First-principles data

At the hybrid DFT (HSE06) level, Y₂O (space group P3̄m1, #164) shows an electronic density of states near the Fermi level (within about 0.2 eV) of 0.771 states/eV per atom and an average electron speed at the Fermi level of 3.655 10⁵ m/s.

According to DFT (r2SCAN), NbPtCo2 (space group Amm2) has an electronic density of states near the Fermi level (within about 0.2 eV) of 0.483 states/eV per atom, a spin polarization ratio near the Fermi energy of -5.55 % and a highest spin magnetic moment among all atomic sites of 1.369 μB.

At the BEEF-vdW level, CoRuTa(101̄0) surface (space group P6₃/mmc, #194) (14.6 Å film) shows an electronic density of states near the Fermi level (within about 0.2 eV) of 0.592 states/eV per atom, a spin polarization ratio near the Fermi energy of -6.38 % and a highest spin magnetic moment among all atomic sites of 0.916 μB.

According to hybrid DFT (HSE06), Al₃Cu₂PtIr₂ (space group Cmm2, #35) (remark: doubtful: the k-mesh, or the interpolation on it, may be too coarse) has an electronic density of states near the Fermi level (within about 0.2 eV) of 0.276 states/eV per atom.

At the DFT (PBEsol) level, Ga₂Fe₂La (space group I4/mmm, #139) shows an electronic density of states near the Fermi level (within about 0.2 eV) of 0.655 states/eV per atom, a spin polarization ratio near the Fermi energy of -10.15 % and a highest spin magnetic moment among all atomic sites of 1.974 μB.

According to DFT (r2SCAN), Ga₃AsTe₃ (space group R3m, #160) (at 1.5 GPa) (remark: doubtful: it relaxed to a cell whose proportions differ from the given one's by over 8%) has an electronic density of states near the Fermi level (within about 0.2 eV) of 0.076 states/eV per atom.

At the v2-sregTM level, ZrScPSe(112̄0) surface (space group R3m, #160) (7.3 Å film) shows an electronic density of states near the Fermi level (within about 0.2 eV) of 0.629 states/eV per atom.

According to PBEsol+SOC, Pt4In (space group Imma) (remark: doubtful) has an electronic density of states near the Fermi level (within about 0.2 eV) of 0.631 states/eV per atom.

According to DFT (LDA), In₂Ga₃AsBi₄ (space group R3m, #160) (on the lattice of In2Al3AsBi4) has an electronic density of states near the Fermi level (within about 0.2 eV) of 0.152 states/eV per atom.

According to hybrid DFT (HSE06), SnRh₂Np₂ (space group P4/mbm, #127) has an electronic density of states near the Fermi level (within about 0.2 eV) of 0.564 states/eV per atom, a spin polarization ratio near the Fermi energy of 41.30 % and a highest spin magnetic moment among all atomic sites of 3.398 μB.

According to r2SCAN-L, Ga₂Ag₇ (space group P3̄m1, #164) (-1% uniaxial strain along [0001]) has an electronic density of states near the Fermi level (within about 0.2 eV) of 0.287 states/eV per atom, a strain energy of 0.309 meV atom⁻¹ and a tension-positive uniaxial stress of -1.073 GPa.

According to TM, CdPt₂Sc (space group P4/mmm, #123) (at 10 GPa) has an electronic density of states near the Fermi level (within about 0.2 eV) of 0.259 states/eV per atom and an average electron speed at the Fermi level of 8.043 10⁵ m/s.

According to DFT (PBEsol), In₄Pd₄Mg₅(110) surface (space group I4/m, #87) (8.6 Å film) (remark: doubtful) has an electronic density of states near the Fermi level (within about 0.2 eV) of 0.355 states/eV per atom.

According to v2-sregTM, AlTa₃(001) surface (space group Cmcm, #63) (4.7 Å film) has an electronic density of states near the Fermi level (within about 0.2 eV) of 1.214 states/eV per atom.

According to DFT (r2SCAN), the (11-20) surface of HfTiV2N4 (space group R3m) (6.0 Å film) has an electronic density of states near the Fermi level (within about 0.2 eV) of 0.550 states/eV per atom.

At the HISS level, Sn₃In₂Ni₃ (space group R3̄m, #166) shows an electronic density of states near the Fermi level (within about 0.2 eV) of 0.307 states/eV per atom.

At the hybrid DFT (HSE06) level, PtIr₅ (space group Cmmm, #65) (+2% biaxial strain in the (001) plane) shows an electronic density of states near the Fermi level (within about 0.2 eV) of 0.831 states/eV per atom, a strain energy of 20.91 meV atom⁻¹ and a mean biaxial stress (tension positive) of 11.30 GPa.

At the DFT (LDA) level, Fe5Ni (space group P4/mmm) (remark: not the ground state) shows an electronic density of states near the Fermi level (within about 0.2 eV) of 1.060 states/eV per atom, a spin polarization ratio near the Fermi energy of 5.80 % and a highest spin magnetic moment among all atomic sites of 2.365 μB.

At the DFT (LDA) level, the (010) surface of CoNi2Te2 (space group Ibam) (10.4 Å film) shows an electronic density of states near the Fermi level (within about 0.2 eV) of 0.786 states/eV per atom.

According to v2-sregTM, BiSnTi₄N₂(112̄0) surface (space group P6̄m2, #187) (8.0 Å film) has an electronic density of states near the Fermi level (within about 0.2 eV) of 0.618 states/eV per atom.

At the PBEsol+SOC level, Os₂Sc (space group Fd3̄m, #227) (on the lattice of NpOs2) shows an electronic density of states near the Fermi level (within about 0.2 eV) of 0.966 states/eV per atom.

At the DFT (PBEsol) level, Ni₅Pt₆Mn(001) surface (space group P2/m, #10) (6.5 Å film) shows an electronic density of states near the Fermi level (within about 0.2 eV) of 1.723 states/eV per atom, a spin polarization ratio near the Fermi energy of -36.08 % and a highest spin magnetic moment among all atomic sites of 3.422 μB.

At the MS2 level, ZnTiHf (space group P4/nmm, #129) shows an electronic density of states near the Fermi level (within about 0.2 eV) of 1.203 states/eV per atom.

At the DFT (PBEsol) level, La2NiGa3 (space group Pmm2) shows an electronic density of states near the Fermi level (within about 0.2 eV) of 0.815 states/eV per atom, a Voigt–Reuss–Hill shear modulus of 31.66 GPa, a Young's modulus (Voigt–Reuss–Hill average) of 83.17 GPa, a Drude ħω_p (rms average over x, y and z) of 3.257 eV, an orientationally averaged ρλ figure of merit of 16.17 10⁻¹⁶ Ω m² and a Poisson's ratio νH in the Hill approximation of 0.313.

At the hybrid DFT (HSE06) level, In₂PdAu (space group Pm, #6) shows an electronic density of states near the Fermi level (within about 0.2 eV) of 0.299 states/eV per atom.

At the DFT (LDA) level, Al₄InN₂P₃ (space group I4̄m2, #119) (on the lattice of GaAl4N2P3) shows an electronic density of states near the Fermi level (within about 0.2 eV) of 0.098 states/eV per atom.

At the hybrid DFT (HSE06) level, Au₃BaGe(100) surface (space group I4mm, #107) (11.9 Å film) shows an electronic density of states near the Fermi level (within about 0.2 eV) of 0.339 states/eV per atom.

At the M06-SX level, CuMoVTi (space group F4̄3m, #216) shows an electronic density of states near the Fermi level (within about 0.2 eV) of 0.615 states/eV per atom and an average electron speed at the Fermi level of 5.219 10⁵ m/s.

At the mBEEF level, Sn₂Ga₃PdMg₃ (space group P6̄2m, #189) shows an electronic density of states near the Fermi level (within about 0.2 eV) of 0.329 states/eV per atom.

At the DFT (r2SCAN) level, In₂Au₂MgSr (space group P3̄m1, #164) shows an electronic density of states near the Fermi level (within about 0.2 eV) of 0.360 states/eV per atom.

According to DFT (PBEsol), Cu₃Tl₂Se₄ (space group Fmmm, #69) has an electronic density of states near the Fermi level (within about 0.2 eV) of 0.599 states/eV per atom.

According to rVV10, a sheet of VZr₃Te₈ (space group R3̄m, #166) (1 layer) has an electronic density of states near the Fermi level (within about 0.2 eV) of 0.508 states/eV per atom, a spin polarization ratio near the Fermi energy of 61.51 % and a highest spin magnetic moment among all atomic sites of 1.677 μB.